When Bi2RuO6 (C2/m) is calculated with r2SCAN shifted to the HSE06 gap, the onset of direct absorption at 10 per μm is 1.57 eV and the efficiency of an ideal solar cell 0.5 μm thick by direct absorption is 31.4 %.

When SnPt2S4Se2 (P3m1) (-1.5% uniaxial strain along [1-100]) is calculated with r2SCAN+rVV10, the calculated band gap is 0.66 eV.

We ran HSE06 + SOC on electrons as charge carriers in BaYCuSe3 (Cmcm) and found that its Seebeck coefficient at 900 K (doping 1e+18 per cm³) is -562 μV/K, its Seebeck coefficient at 900 K (doping 1e+19 per cm³) is -365 μV/K and its Seebeck coefficient at 900 K (doping 1e+20 per cm³) is -179 μV/K.

We ran M06-SX on MnPdSeS3 (Cm) (+1.6% uniaxial strain along [010], other dimensions held) and found that its calculated band gap is 0.00 eV.

When Bi2STeSe (P2/m) is calculated with DFT-LDA, the bulk modulus is 41 GPa.

When Ti2GaN (R-3m) is calculated with GGA-PBEsol, the energy of formation is -1.30 eV/atom.

We ran r2SCAN meta-GGA on PtZn6Ga12 (R-3) and found that its volume is 17.4 Å³/atom.

We ran r2SCAN+D4 on the (110) surface of CuIn3 (P21/m) (3.5 Å film) and found that its calculated band gap is 0.00 eV.